Compound, Functional, Remark, Hole barrier [eV]
crystalline PtW gate electrode on HfSiO4, r2SCAN with HSE06 band edges, a learned potential made the glass; doubtful, 3.929
film of Al0.6La0.4O1.5 on GaN, r2SCAN with hybrid band edges, a learned potential made the glass, 0.948
"crystalline HfWN2 gate electrode on Al2O3, with 2 O/nm² at the interface", r2SCAN with HSE06 band edges, a learned potential made the glass; doubtful, 4.324
largely disordered Ba3Pt gate electrode on ZrO2, r2SCAN with HSE06 band edges, a learned potential made the glass; doubtful, 4.395
crystalline TiW on amorphous HfO2 with 4.5 O/nm² between them, r2SCAN with HSE06 band edges, a learned potential made the glass; doubtful, 4.25
largely disordered Zn3Mo on amorphous Al2O3 with 4.5 O/nm² between them, r2SCAN with HSE06 band edges, a learned potential made the glass; doubtful, 3.628
Ti3Sn gate electrode on SiO2, r2SCAN with HSE06 band edges, a learned potential made the glass; doubtful, 5.135
SnTa on amorphous ZrO2, r2SCAN with HSE06 band edges, a learned potential made the glass; doubtful, 3.596
"crystalline V3MoC4 gate electrode on Al2O3, with 2 O/nm² at the interface", r2SCAN with HSE06 band edges, a learned potential made the glass; doubtful, 3.013
amorphous Ti0.8Si0.2O1.71N0.19 on GaN, r2SCAN with hybrid band edges, a learned potential made the glass, 0.765
"crystalline Hf3ScN4 gate electrode on ZrO2, with 2 O/nm² at the interface", r2SCAN with HSE06 band edges, a learned potential made the glass; doubtful, 4.075
amorphous Hf0.9La0.1O1.95 on 4H-SiC, r2SCAN with hybrid band edges, a learned potential made the glass, 2.17
"crystalline Ti3MoC4 gate electrode on HfO2, with 4.5 O/nm² at the interface", r2SCAN with HSE06 band edges, a learned potential made the glass; doubtful, 4.243
PtSn gate electrode on SiO2, r2SCAN with HSE06 band edges, a learned potential made the glass; doubtful, 4.763
crystalline TiWC2 gate electrode on ZrO2, r2SCAN with HSE06 band edges, a learned potential made the glass; doubtful, 3.782
crystalline Ni3Ir gate electrode on ZrO2, r2SCAN with HSE06 band edges, a learned potential made the glass; doubtful, 3.168